DFT results

Within PBEsol, with the gap widened to HSE06's, cubic BAs (space group F-43m) (carriers: holes) is found to have an electronic permittivity with the gap widened to HSE06's of 8.7 and a static permittivity with the gap widened to HSE06's of 8.9.